Computed values

1. ordered Sb2Te0.5Se2.5 (space group P2/m, No. 10): QSGW with the vertex vertex-corrected QSGW band gap 0.60 eV, Eg^dir (QSGW + vertex) 0.60 eV
2. SrHI3O9 (space group P21/c, No. 14), geometry optimized with r2SCAN: HISS theoretical Eg 5.23 eV
3. Fm-3m Pt(111) on Pmn21 Te2SO7(110): r²SCAN+rVV10 shortest film–substrate distance 2.06 angstrom, interfacial dipole energy -0.520 eV
4. Au2Na2K (space group P42/mnm, No. 136): DFT (r2SCAN) mass density 6.17 g/cm³, formation energy ΔEcp relative to the most competing phases 45 meV/atom, cohesive energy 2.24 eV per atom, N(EF) 0.26 per eV per atom
5. Sc6GeC2S3 (space group C2/m): DFT (r2SCAN) ΔEf -1.49 eV per atom
6. TmScO2Se (space group P21/m): DFT (r2SCAN) (remark: 4f levels left out) formation energy relative to the convex hull 0.0 meV/atom, mass density 6.50 g/cm³
7. amorphous SiSrNaOx (Si:Sr:Na = 55:24:21): r²SCAN+rVV10 (remark: a learned potential made the glass) harmonic specific heat at 100 K 0.286 J/(g K), harmonic specific heat at 150 K 0.411 J/(g K), harmonic specific heat at 200 K 0.506 J/(g K), harmonic specific heat at 250 K 0.582 J/(g K), harmonic specific heat at 300 K 0.643 J/(g K), harmonic specific heat at 400 K 0.732 J/(g K)
8. La2PTe (space group R3m, No. 160): r²SCAN+rVV10 main component Vzz of the EFG tensor at P 0.45 ×10²¹ V/m², electric field gradient asymmetry η at the phosphorus nucleus 0.00, main component Vzz of the EFG tensor at Te 2.83 ×10²¹ V/m², electric field gradient asymmetry η at the tellurium nucleus 0.00
9. ordered Ta0.5Nb0.5S2 (space group P-6m2, No. 187): r²SCAN+rVV10 maximum ρλ over the transport axes 82.9 ×10⁻¹⁶ Ω m², current spin polarization 15 %
10. Sc4Co3Ir (space group Pmmm): DFT (r2SCAN) modulus of rigidity (G) 72.0 GPa, modulus of elasticity 179 GPa, Poisson's coefficient ν 0.24, mass density 7.20 g/cm³, B 116 GPa, elastic anisotropy (universal index) 0.03
11. ZnCd5S4Se2 (space group P1, No. 1), Cl at the S position (ClS) (site 1 of 4), 1-in-8 replacement: DFT (r2SCAN) a-axis length 4.174 angstrom, b 6.872 angstrom, c 11.10 angstrom, average bond length at the dopant site (4 nearest neighbors) 2.755 angstrom, relative change in volume per atom 2.533 %
12. Nb3SI7 (space group P21/c, No. 14): r²SCAN+rVV10 Nb–S nearest-neighbor distance 2.41 angstrom, Nb–I nearest-neighbor distance 2.82 angstrom
13. Zn6CuPt2 (space group C2/m, No. 12): DFT (r2SCAN) V/N 13.7 Å3/atom
14. InPbTl2Br6 (space group R3, No. 146): hybrid DFT (HSE06) theoretical minimum vertical gap between the valence and conduction bands 0.65 eV
15. CuAu-type In0.5Ga0.5As, Be-vacancy pair (BeGa–VAs), chemically ordered alloy: DFT (r2SCAN) metastable (2+/+) defect level above the top of the valence band 0.03 eV
16. CuMg4La (space group P-62m, No. 189), (11-20) surface plane, a half-occupied layer of Mg termination above 2 La: DFT (r2SCAN) E_vac − EF 2.94 eV